With r2SCAN+U, we obtain for MnClF (space group P21/c) a volume of 17.2 Å³ per atom. Calculations on CuRuNb2 (space group I4/mmm) with PBEsol yield a lowest optical phonon at the zone centre (negative if imaginary) of 147.3 cm⁻¹, a resistivity from phonons at 300 K (in the basal plane) of 29.93 μΩ cm, a resistivity from phonons at 300 K (along c) of 33.52 μΩ cm, an electron-phonon coupling constant λ of 0.929 and an electrons' mean free path at 300 K of 3.196 nm.